| Crystal | Space group | Case | Method | Remark | ΔE relative to the Amm2 configuration [meV atom⁻¹] |
|---|---|---|---|---|---|
| Y2FeCoGe4 | C2, monoclinic | C2 order | HSE06 | doubtful: it includes the strain energy of another functional's geometry | -3.242 |